Computed values

When holes in Ni2In-type SrF₂ (P6₃/mmc) is calculated with HSE06 + spin-orbit coupling, the Seebeck coefficient at 900 K (doping 1e+18 per cm³) is 839 μV/K, the Seebeck coefficient at 900 K (doping 1e+19 per cm³) is 640 μV/K, the Seebeck coefficient at 900 K (doping 1e+20 per cm³) is 442 μV/K and the Seebeck coefficient at 900 K (doping 1e+21 per cm³) is 247 μV/K.

We ran r2SCAN on RhMgY (Pnma) and found that its permittivity at 633 nm (ε1) is -2.4 and its permittivity at 633 nm (ε2) is 20.

We ran r²SCAN+rVV10 on C₁₀H₈F₃NO (P1̄) and found that its mean Bader charge (C) is 0.40 e, its mean Bader charge (H) is 0.07 e, its mean Bader charge (O) is -1.20 e, its mean Bader charge (N) is -1.30 e and its mean Bader charge (F) is -0.68 e.

When InIr₂Fe₄Si (P4̄m2) is calculated with r2SCAN, the field gradient Vzz (In) is -0.61 ×10²¹ V/m², the field gradient's asymmetry (In) is 0.00, the quadrupole coupling size (In) is 11.5 MHz, the highest NQR line (In) is 1.91 MHz and the field gradient's asymmetry (Si) is 0.00.